Al2O3 (Pbcn), Mg on Al's site
functional: HSE06
remark: further charges may be stable
transition level above valence band (+1/0): 0.58 eV
transition level below conduction band (+1/0): 6.91 eV
transition level above valence band (0/-1): 0.94 eV
transition level below conduction band (0/-1): 6.55 eV
experimental value: Al2O3 (phase not stated): defect level above the valence band 0.7 eV (for Mg, acceptor, Al site, hole emission energy, thermal annealing kinetics); Al2O3 (sapphire, R-3c): defect level above the valence band 0.7 eV (single crystal, for Mg, 220 to 300 K, acceptor, thermal energy to free trapped hole, compensated crystals after UV excitation, thermal recombination kinetics)